Computed values

| compound | symmetry | method | result |
|---|---|---|---|
| AcCu2Sb2Sr | P-3m1, #164 | r²SCAN | volume of the unit cell (6 atoms) 159.1 Å³; volume per atom 26.51 Å³ |
| Zn2LaInSi | I4mm | PET-OMat-S (machine-learned potential) | volume of the unit cell 211.6 Å³; number of atoms in the cell 10 |
| AgNaO2 | C2/c, #15 | r²SCAN | volume of the unit cell 197.9 Å³; number of formula units Z 4; volume per atom 12.37 Å³ |
| C5Cu3Fe9 | P-62m, #189 | PBE | volume of the unit cell (Z = 1) 157.6 Å³; volume per atom 9.270 Å³ |
| Co6IrTi5 | Cmmm, #65 | SevenNet-l3i5 (machine-learned potential) | volume of the unit cell (Z = 2) 313.4 Å³ |
| Hf3W2 | R-3m, #166 | vdW-DF3-opt2 | volume of the unit cell (hexagonal axes) 283.9 Å³; number of formula units Z 3 |
| Ge6HfSi2TiW2 | C2, #5 | PBEsol | volume of the unit cell 366.3 Å³; number of formula units Z 2 |
| LuSeTeTl | P21/m, #11 | r²SCAN+rVV10 | volume of the unit cell 241.8 Å³; number of atoms in the cell 8 |
| AgCdCuSe4Sn | I-4, #82 | r²SCAN | volume of the unit cell (16 atoms) 419.2 Å³ |
| BaInSn4 | Immm, #71 | r²SCAN | volume of the unit cell (Z = 2) 372.5 Å³ |
| Ag2K2Te4Zr | C222, #21 | BLYP | volume of the unit cell (18 atoms) 688.2 Å³ |
| Nb2Fe7 | Fmmm | PBEsol | volume of the unit cell 437.3 Å³; number of atoms in the cell 36 |
| SbSc2Te | Pmmn, #59 | optB88-vdW | volume of the unit cell 209.7 Å³; number of atoms in the cell 8 |
| Nb2Ru | P4/mmm, #123 | optB86b-vdW | volume of the unit cell (6 atoms) 98.21 Å³; volume per atom 16.37 Å³ |
| pyrochlore O7Sc2Si2 | Fd-3m, #227 | PBEsol | volume of the unit cell 799.1 Å³; number of atoms in the cell 88; volume per atom 9.081 Å³ |
| C2Cu3Ru3Sc2 | Pmmm, #47 | PBE | volume of the unit cell 132.1 Å³; number of atoms in the cell 10; volume per atom 13.21 Å³ |
| CsPbI3 | P4/mbm | PBE | volume of the unit cell (Z = 2) 507.9 Å³ |
| alpha-F3Ga | - | PBEsol | volume of the unit cell (hexagonal axes) 283.0 Å³; number of atoms in the cell 24 |
| TaMo7N8 | P3m1 | WC | volume of the unit cell 160.8 Å³; number of formula units Z 1 |
| wurtzite MgSe | - | MS2 | volume of the unit cell (4 atoms) 104.7 Å³; volume per atom 26.17 Å³ |
| RuSi2 | Fm-3m, #225 | PET-MAD-S 1.6 (machine-learned potential) | volume of the unit cell 178.1 Å³; number of atoms in the cell 12 |
| Al4AsSb3 | R-3m, #166 | r²SCAN+SOC | volume of the unit cell (hexagonal axes) 531.2 Å³; number of formula units Z 3 |
| As2HfSn2Zr | I-4m2, #119 | r²SCAN | volume of the unit cell 1036 Å³; number of formula units Z 8 |
| AsB2N | P-4m2, #115 | PET-MAD-S 1.6 (machine-learned potential) | volume of the unit cell 38.48 Å³; number of atoms in the cell 4 |